Simulation summary

Calculations on orthorhombic beryllium silicon nitride with SCAN yield a volume of the unit cell (16 atoms) of 132.8 Å³ and a volume per atom of 8.300 Å³.

With SevenNet-0+D3(BJ) (machine-learned potential), we obtain for monoclinic C$_{6}$H$_{8}$N$_{2}$ (P2$_{1}$/c) a volume of the unit cell of 271.6 Å³, a number of atoms in the cell of 32 and a volume per atom of 8.489 Å³.

With PBEsol, we obtain for vacancy-ordered double perovskite cesium hexachlorostannate (Fm$\bar{3}$m) a volume of the unit cell (Z = 4) of 1108 Å³.

With PBEsol, we obtain for cubic lead scandium niobate (Fm$\bar{3}$m) a volume of the unit cell of 530.5 Å³, a number of atoms in the cell of 40 and a volume per atom of 13.26 Å³.

With r2SCAN+U, we obtain for monoclinic NaMoF$_{6}$ (C2/m) a volume of the unit cell of 265.4 Å³ and a number of formula units Z of 2.

With SevenNet-l3i5 (machine-learned potential), we obtain for rock-salt SnSb (Fm-3m) a volume of the unit cell of 237.4 Å³ and a number of formula units Z of 4.

With LDA, we obtain for calcite-type scandium borate a volume of the unit cell (hexagonal axes, 30 atoms) of 289.5 Å³.

With r2SCAN, we obtain for tetragonal La$_{3}$Mn$_{4}$Al$_{4}$ (I4/mmm) a volume of the unit cell of 508.0 Å³ and a number of atoms in the cell of 22.